Calculated properties

DFT (r2SCAN) run on rock-salt CsF (Fm-3m) finished: unit cell volume (Z = 4) = 217.4 Å³, volume per atom = 27.18 Å³
r2SCAN+rVV10 run on GeNb₂Te₄ (P1̄, no. 2) finished: unit cell volume = 370.2 Å³, number of formula units Z = 2
DFT (PBEsol) run on GeSiSn₂ (C2, no. 5) finished: unit cell volume = 438.8 Å³, number of atoms in the cell = 16
DFT (PBE) run on MgHf2Ta4Rh4 (R-3m) finished: unit cell volume (hexagonal axes, 33 atoms) = 563.0 Å³
DFT (PBEsol) run on Mg2RhSb3O10(OH)2 (P-1) finished: unit cell volume = 476.8 Å³, number of atoms in the cell = 40
hybrid DFT (HSE06) run on Sr3CaHf4O12 (Pm) finished: unit cell volume = 268.6 Å³, number of formula units Z = 1
DFT (PBEsol) run on MgCd2S3 (P-3m1) finished: unit cell volume (6 atoms) = 114.1 Å³, volume per atom = 19.01 Å³
DFT (PBEsol) run on AgAs₃Sn₂ (Cc, no. 9) finished: unit cell volume (24 atoms) = 655.7 Å³
DFT (PBE) run on GePt₈Si₇ (Pm, no. 6) finished: unit cell volume = 249.3 Å³, number of atoms in the cell = 16
DFT (r2SCAN) run on Co₄Rh₃ (R3̄m, no. 166) finished: unit cell volume (hexagonal axes) = 260.5 Å³, number of formula units Z = 3
DFT (r2SCAN) run on Cu₄MnSe₄ (I4̄2m, no. 121) finished: unit cell volume = 349.1 Å³, number of atoms in the cell = 18
Stillinger-Weber (force field) run on Cd₃S₂Se (I4̄m2, no. 119) finished: unit cell volume = 309.1 Å³, number of formula units Z = 2
DFT (PBEsol) run on YIn3Ir4O14 (R-3m) finished: unit cell volume (hexagonal axes, 66 atoms) = 755.6 Å³
BLYP+U run on Be₃MgS₃Se (P3m1, no. 156) finished: unit cell volume (Z = 1) = 142.6 Å³, volume per atom = 17.82 Å³
PET-MAD-S 1.6 (machine-learned potential) run on AgLuSeTe (P2/m, no. 10) finished: unit cell volume (8 atoms) = 207.5 Å³, volume per atom = 25.93 Å³
Tersoff (force field) run on 21R-silicon carbide (R3m, no. 160) finished: unit cell volume (hexagonal axes, 42 atoms) = 423.6 Å³